Co (Fm-3m) | MACE-MPA-0 (machine-learned potential) | unit cell volume: 43.60 Å³ | number of atoms in the cell: 4